- Cs2NaAu3C6N6 (P63/mmc, no. 194): HSE06 calculated energy band gap 3.09 eV
- SnHf3 (Pm-3n, no. 223): LDA calculated energy band gap 0.00 eV